{"compound": "U₂O₃Cl₄", "space_group": "No. 12", "method": "r²SCAN+rVV10", "largest atomic moment [μB]": 0.91, "magnetisation [T]": 0.00, "lead of parallel spins over the best other order [meV per magnetic atom]": -10}
{"compound": "LiFeO₂", "space_group": "No. 33", "method": "GGA-PBE", "largest atomic moment [μB]": 3.25, "magnetisation [T]": 0.00, "lead of parallel spins over the best other order [meV per magnetic atom]": -568, "observed": "LiFeO2 (tetragonal, I41/amd): ordered moment = 4.5 μB (for Fe, 77 K)"}